Computed values

## ordered CdBe2S2.5Se0.5 (space group R3m, no. 160)
PBE0 results
unit-cell volume (hexagonal axes): 652.2 Å³
number of atoms in the cell: 36